Calculated properties

Calculations on Mn1 Pt3 Se8 (C2/m) with HSE06 hybrid DFT yield a net magnetization of 0.26 μ_B/atom.
With r2SCAN+U, we obtain for Cu2 O8 Sn1 Ti2 (C2/m) a net magnetization of 0.00 μ_B/atom.
Calculations on Cu3 O4 Si1 (I-42m) with r2SCAN meta-GGA yield a net magnetization of 0.12 μ_B/atom.
Calculations on F5 Pd1 Pt1 (C2/c) with r2SCAN meta-GGA yield a net magnetization of 0.00 μ_B/atom.
With DFT (PBEsol), we obtain for Hf1 Se6 V1 Zr1 (R3) a net magnetization of 0.13 μ_B/atom.
Calculations on Mn1 Pd1 Te4 (P2/m) with r2SCAN+rVV10 yield a net magnetization of 0.57 μ_B/atom.
With B3LYP, we obtain for Ca16 Hg1 O48 Sn15 (R3) (remark: the magnetic order is undecided) a net magnetization of 0.03 μ_B/atom.
With WC, we obtain for Fe1 Hf3 Mn2 Sb6 (P-31m) a net magnetization of 0.86 μ_B/atom.
With r2SCAN meta-GGA, we obtain for LiPd2Al (Fm-3m) a net magnetization of 0.00 μ_B/atom.
Calculations on Co1 Rh1 Zr4 (I422) with r2SCAN meta-GGA yield a net magnetization of 0.00 μ_B/atom.
Calculations on rhombohedral bismuth triselenide (R-3m) with optB86b-vdW yield a net magnetization of 0.00 μ_B/atom.
With r2SCAN+rVV10, we obtain for B3 F4 H12 P3 (P1) a net magnetization of 0.00 μ_B/atom.
Calculations on As1 Ga4 Sb3 (P3m1) with r2SCAN+rVV10 yield a net magnetization of 0.00 μ_B/atom.
With r2SCAN+rVV10, we obtain for C14H24Cl12MnN8Nb6 (Fm-3m) a net magnetization of 0.08 μ_B/atom.
With r2SCAN meta-GGA, we obtain for O12 Pb1 Pu3 Tl4 (Im-3m) a net magnetization of 0.30 μ_B/atom.
Calculations on Rb2NaNpF6 (P-1) with r2SCAN meta-GGA yield a net magnetization of 0.40 μ_B/atom.